DFT results

When CuAgAl2Te4 (#39) is calculated with LDA, the conventional cell volume (32 atoms) is 901.4 Å³.
When cubic BaF2 (#225) is calculated with MACE-MPA-0 (machine-learned potential), the conventional cell volume (12 atoms) is 250.3 Å³.
We ran r2SCAN on NpGa2 (#227) and found that its conventional cell volume (24 atoms) is 478.9 Å³ and its volume per atom is 19.95 Å³.
We ran PET-OMAD-S (machine-learned potential) on alpha-CV2 and found that its conventional cell volume is 127.3 Å³ and its number of formula units Z is 4.
We ran LAK on cubic AlP and found that its conventional cell volume (8 atoms) is 166.1 Å³.
We ran optB88-vdW on δ-WN and found that its conventional cell volume (Z = 1) is 20.63 Å³ and its volume per atom is 10.31 Å³.
When MnPt(CN)3 (C2/m) is calculated with r2SCAN, the conventional cell volume is 488.3 Å³, the number of atoms in the cell is 32 and the volume per atom is 15.26 Å³.
We ran r2SCAN+rVV10 on GaTiAsO6 (#163) and found that its conventional cell volume (18 atoms) is 168.7 Å³.
We ran r2SCAN on ThRu2B2C (#139) and found that its conventional cell volume is 154.1 Å³, its number of atoms in the cell is 12 and its volume per atom is 12.84 Å³.
We ran PBEsol on Sr2MgZn (#225) and found that its conventional cell volume is 503.8 Å³ and its number of formula units Z is 4.
When RuPdGaAl (#47) is calculated with r2SCAN, the conventional cell volume (4 atoms) is 54.68 Å³ and the volume per atom is 13.67 Å³.
We ran PBEsol on AgPdCuSn (#119) and found that its conventional cell volume (Z = 2) is 126.5 Å³.